Computed values

SrCu2S2 in Pnma, (001) facet, SrS-terminated, with Cu beneath; DFT (r2SCAN); surface energy 0.81 J/m^2
RuIr7 in Fm-3m; PET-OMAD-S (machine-learned potential); ΔEf -0.01 eV atom⁻¹
Ni2Fe2Co2Pd in Cm, R3m order with 25% unlike pairs; hybrid DFT (HSE06) (remark: doubtful: it includes the strain energy of another functional's geometry); E_rel (reference: Pm ordering, 46% unlike pairs) 15.97 meV atom⁻¹
BaPd2In9 in P6/mmm; DFT (r2SCAN); shortest Pd–In bond length 2.60 Å; shortest Ba–In bond length 3.89 Å
Y4SbAsTe2 in P2/m; r2SCAN+rVV10; C44 59.1 GPa; C55 58.0 GPa; C66 44.7 GPa; C15 -22.0 GPa; C25 22.1 GPa; C35 -0.3 GPa
LiUO2(AsO4)·4H2O in P4/n, valence-band holes; r2SCAN with spin–orbit coupling (remark: The holes are so heavy that they may hop rather than move in bands, which the calculation assumes); maximum power factor divided by relaxation time at 300 K 2.6 ×10¹⁰ W/(m K² s); maximum power factor divided by relaxation time at 600 K 2.1 ×10¹⁰ W/(m K² s); maximum power factor divided by relaxation time at 900 K 1.6 ×10¹⁰ W/(m K² s)
pyrite-type GeN2 in Pa-3, biaxially strained by +0.5% in the (001) plane; SevenNet-l3i5+D3(BJ) (machine-learned potential); strain energy Es 0.726 meV atom⁻¹; average in-plane stress (tensile positive) 2.607 GPa
CeU3Pu2N6 in C2/m; DFT (r2SCAN); saturation magnetization 0.28 T; P(EF) 39 %